Calculated properties

When the lithium titanium nitride Li2TiN2 [P-3m1, trigonal] is calculated with HISS, the cell volume V is 42.78 Å³ and the number of formula units Z is 1. When the thallium silver selenide TlAgSe2 [P-31m, trigonal] is calculated with HSE06+D3, the cell volume V is 636.2 Å³ and the number of atoms in the cell is 24. When the gallium aluminum antimonide GaAlSb2 [P3m1, trigonal] is calculated with PET-OMAD-S (machine-learned potential), the cell volume V is 115.3 Å³, the number of atoms in the cell is 4 and the volume per atom is 28.82 Å³. When Al4SiO8 [C2/m, monoclinic] is calculated with rigid-ion Morse (force field), the cell volume V (Z = 2) is 240.1 Å³ and the volume per atom is 9.235 Å³. When intermetallic V3W6Mo2 [C2/m, monoclinic] is calculated with PET-OMat-S (machine-learned potential), the cell volume V (Z = 2) is 337.9 Å³. When MgZnSSe [Cm, monoclinic] is calculated with PET-MAD-S 1.6 (machine-learned potential), the cell volume V is 181.9 Å³ and the number of formula units Z is 2. We ran PBE on GaAlNSb [Pmm2, orthorhombic] and found that its cell volume V is 76.49 Å³, its number of formula units Z is 1 and its volume per atom is 19.12 Å³. When wurtzite MgTe [P63mc, hexagonal] is calculated with PET-OMAD-S (machine-learned potential), the cell volume V is 133.3 Å³ and the number of atoms in the cell is 4. When Mg2Ge2Sb3P [C2, monoclinic] is calculated with r2SCAN, the cell volume V is 460.0 Å³ and the number of atoms in the cell is 16. We ran PBEsol on V2OH2F2 [C2/c] and found that its cell volume V (28 atoms) is 299.2 Å³. When the thallium cadmium zinc fluoride Tl2CdZnF6 [P4/mmm, tetragonal] is calculated with SCAN+rVV10, the cell volume V is 154.2 Å³ and the number of formula units Z is 1. When intermetallic Au5Pt [P-62m, hexagonal] is calculated with HSE12s, the cell volume V is 103.0 Å³ and the number of atoms in the cell is 6.